Simulation summary

tetragonal NbSnPb$_2$O$_6$ (P4/mmm, No. 123) by SevenNet-0 (machine-learned potential) -> cell volume 140.5 Å³, number of atoms in the cell 10
orthorhombic Sn$_2$AgSe$_3$ (Immm, No. 71) by GGA-PBEsol -> volume of the unit cell (12 atoms) 282.9 Å³
cubic MgZn$_3$O (Pm-3m, No. 221) by MACE-MPA-0 (machine-learned potential) -> cell volume 61.46 Å³, number of formula units Z 1, volume per atom 12.29 Å³
CaAl2Si2-type BaMg2As2 (P-3m1) by r²SCAN -> unit cell volume 135.1 Å³, number of formula units Z 1
hexagonal ZnAgZr (P-6m2, No. 187) by r2SCAN-L -> unit-cell volume 53.74 Å³, number of atoms in the cell 3
antifluorite dilithium telluride by revPBE+D3 -> unit cell volume 264.4 Å³, number of formula units Z 4, volume per atom 22.04 Å³
orthorhombic Ca$_2$SiS$_4$ (calcium thiosilicate) (Ama2, No. 40) by r²SCAN -> cell volume (Z = 4) 635.9 Å³
dittmarite-type KMnPO$_4$·H$_2$O by r2SCAN+U+rVV10 -> unit-cell volume 225.6 Å³, number of atoms in the cell 20